[r2SCAN meta-GGA] YMgSn2 (I-42m): ρλ along the worst axis = 58.5 ×10⁻¹⁶ Ω m²
[r²SCAN+rVV10] Cs₂PaPuS₄ (P2/m, No. 10): ρλ along the worst axis = 226 ×10⁻¹⁶ Ω m², spin polarization of the current = 97 %